formula  space group  functional  mean phonon linewidth-to-frequency ratio at 300 K in PBEsol [%]  smallest principal value of the PBEsol BTE lattice thermal conductivity tensor at 300 K [W m⁻¹ K⁻¹]  ratio of κph in the most conductive direction to that in the least conductive (300 K, Boltzmann equation, PBEsol)  largest eigenvalue of the κl tensor at 300 K (Peierls–Boltzmann equation, DFT-PBEsol) [W m⁻¹ K⁻¹]  PBEsol BTE phonon MFP at 50% thermal conductivity accumulation at 300 K [nm]  average lattice thermal conductivity of the isotopically pure crystal at 300 K (BTE, PBEsol) [W m⁻¹ K⁻¹]
kyawthuite (BiSbO4)  C2/c  PBEsol  1.6  4.88  1.76  8.59  24.4  6.40